Computed values

| crystal | symmetry | method | result |
|---|---|---|---|
| monoclinic LiRu3O8 | P21/c, No. 14 | r²SCAN | Néel transition temperature 583 K; mean-field transition temperature TMF 887 K; TCW -899 K; bandwidth of spin-wave excitations 260 meV; speed of the fastest magnons 83 km/s; spin-wave velocity along the slowest direction 56 km/s |
| FeSe2F2 | Cmmm | r²SCAN | Néel transition temperature 224 K; mean-field transition temperature TMF 355 K; TCW -281 K; bandwidth of spin-wave excitations 48 meV; speed of the fastest magnons 18 km/s; spin-wave velocity along the slowest direction 9.4 km/s |
| monoclinic AgZn(SeO4)2 | C2/m, No. 12 | r²SCAN | Néel transition temperature 6.5 K; mean-field transition temperature TMF 32 K; TCW -37 K |
| Tl3CdFe2F9 | C2 | r2SCAN+U | Néel transition temperature 30 K; mean-field transition temperature TMF 56 K; TCW -68 K; bandwidth of spin-wave excitations 6.9 meV; speed of the fastest magnons 2.6 km/s |
| monoclinic Ac2ReO6 | P21/c, No. 14 | r²SCAN | Néel transition temperature 18 K; mean-field transition temperature TMF 26 K; TCW 21 K; bandwidth of spin-wave excitations 21 meV; speed of the fastest magnons 2.8 km/s; spin-wave velocity along the slowest direction 0.79 km/s |
| tetragonal Mg6ZnVO8 | P4/mmm, No. 123 | r²SCAN | Néel transition temperature 151 K; mean-field transition temperature TMF 360 K; TCW -357 K; bandwidth of spin-wave excitations 64 meV; speed of the fastest magnons 29 km/s |
| rhombohedral YBi2FeO6 | R3, No. 146 | r2SCAN+U | Néel transition temperature 8.3 K; mean-field transition temperature TMF 13 K; TCW -23 K; bandwidth of spin-wave excitations 1.9 meV; speed of the fastest magnons 1.4 km/s; spin-wave velocity along the slowest direction 0.64 km/s |
| MgIrF6 | P312 | r²SCAN | Néel transition temperature 6.2 K; mean-field transition temperature TMF 18 K; TCW -16 K; bandwidth of spin-wave excitations 9.8 meV; speed of the fastest magnons 6.2 km/s; spin-wave velocity along the slowest direction 1.2 km/s |
| C7H5MnNO5 | P21/c | r2SCAN+rVV10 | Néel transition temperature 6.5 K; mean-field transition temperature TMF 12 K; TCW -14 K; bandwidth of spin-wave excitations 1.4 meV; speed of the fastest magnons 0.89 km/s; spin-wave velocity along the slowest direction 0.31 km/s |
| triclinic MnInF4 | P-1, No. 2 | r2SCAN+U | Néel transition temperature 18 K; mean-field transition temperature TMF 33 K; TCW -36 K; bandwidth of spin-wave excitations 3.6 meV; speed of the fastest magnons 1.8 km/s; spin-wave velocity along the slowest direction 0.62 km/s |
| orthorhombic Li5VCl8 | Cmmm, No. 65 | r2SCAN+U | Néel transition temperature 0.77 K; mean-field transition temperature TMF 1.2 K; TCW -1.6 K; bandwidth of spin-wave excitations 0.36 meV; speed of the fastest magnons 0.27 km/s; spin-wave velocity along the slowest direction 0.12 km/s |